Computed values

Ho6Ni13Ga3 (P-3m1); r²SCAN; volume of the conventional unit cell 973.5 Å³; number of atoms in the cell 66
BaCaNI (Pmm2); PBE; unit cell volume 137.9 Å³; number of formula units Z 1